{"formula": "Cs2MgMnH6", "sg": "P-3m1", "xc": "DFT-r2SCAN", "m*_DOS (electrons) [m_e]": 3.1, "effective DOS Nc (T = 300 K) [cm^-3]": 1.4e+20, "spacing of the two lowest conduction bands in the spin channel of the CBM [eV]": 0.46, "hole DOS mass mdh [m_e]": 23, "valence band effective density of states Nv at 300 K [cm^-3]": 2.7e+21, "valence-band separation Ev1 − Ev2 within the VBM spin channel [eV]": 0.41}
{"formula": "Ca3ZnO4", "sg": "Cmmm", "xc": "DFT-r2SCAN", "m*_DOS (electrons) [m_e]": 0.37, "effective DOS Nc (T = 300 K) [cm^-3]": 5.7e+18, "energy distance from the lowest conduction band to the next [eV]": 1.00, "effective mass (holes) [m_e]": 1.8, "hole DOS mass mdh [m_e]": 5.2, "valence band effective density of states Nv at 300 K [cm^-3]": 3e+20}
{"formula": "zinc azide (Zn(N₃)₂)", "sg": "C2", "xc": "DFT-r2SCAN", "m*_DOS (electrons) [m_e]": 2.5, "effective DOS Nc (T = 300 K) [cm^-3]": 1e+20, "energy distance from the lowest conduction band to the next [eV]": 0.20, "effective mass (holes) [m_e]": 2.1, "hole DOS mass mdh [m_e]": 2.2, "valence band effective density of states Nv at 300 K [cm^-3]": 8.2e+19}
{"formula": "AlVO₃", "sg": "P1", "xc": "r2SCAN+U", "m*_DOS (electrons) [m_e]": 2.7, "effective DOS Nc (T = 300 K) [cm^-3]": 1.1e+20, "spacing of the two lowest conduction bands in the spin channel of the CBM [eV]": 0.03, "spin splitting between the conduction band edges [eV]": 0.03, "hole DOS mass mdh [m_e]": 14, "valence band effective density of states Nv at 300 K [cm^-3]": 1.3e+21}